compound & symmetry & method & result \\
\hline
Ti6Zn2AlIn3 & I4mm & r2SCAN meta-GGA & unit cell volume 413.0 Å³; number of formula units Z 2 \\
TlLu2F7 & Cmmm & r2SCAN meta-GGA & volume of the unit cell 326.8 Å³; number of atoms in the cell 20; volume per atom 16.34 Å³ \\
NaMnFe3W2O12 & R3 & r²SCAN+U & unit cell volume (hexagonal axes) 721.1 Å³; number of atoms in the cell 57 \\
TaNb2Cr4Mo & Pmmm & r2SCAN meta-GGA & cell volume V (Z = 1) 115.3 Å³ \\
Ag2Cu2InSn & I4mm & r2SCAN meta-GGA & unit cell volume (Z = 2) 217.5 Å³ \\
MoRh5Ga4 & P4/mmm & PET-OMAD-S (machine-learned potential) & volume of the conventional unit cell 135.5 Å³; number of atoms in the cell 10 \\
Au (gold) & - & GGA-PBEsol & cell volume 68.00 Å³; number of atoms in the cell 4; volume per atom 17.00 Å³ \\
Pd2ZrPb3 & Fmm2 & optPBE-vdW & conventional cell volume (Z = 4) 557.7 Å³; volume per atom 23.24 Å³ \\
MgAl2Se4 & I-42m & PET-OMat-S+D3(BJ) (machine-learned potential) & unit cell volume (14 atoms) 342.7 Å³ \\
CdP2 (cadmium diphosphide) & Pna2_1 & r²SCAN+rVV10 & volume of the conventional unit cell 277.0 Å³; number of formula units Z 4 \\
Zr13Pd11Cu2Pb13 & R3 & r2SCAN meta-GGA & conventional cell volume (hexagonal axes, 234 atoms) 5157 Å³ \\
In7AsSb6 & I-4m2 & HSE06 hybrid DFT & cell volume (28 atoms) 953.7 Å³ \\
MnPd14Cu & P4/mmm & r2SCAN meta-GGA & cell volume 235.7 Å³; number of atoms in the cell 16 \\
Hf3Zr2C2N3 & I4mm & GGA-PBEsol & conventional cell volume (Z = 2) 238.1 Å³; volume per atom 11.90 Å³ \\
SrHfPb2O6 & F-43m & HSE06 hybrid DFT & volume of the unit cell (Z = 4) 575.0 Å³ \\
wurtzite zinc telluride & - & vdW-DF3-opt2 & volume of the conventional unit cell 114.4 Å³; number of formula units Z 2 \\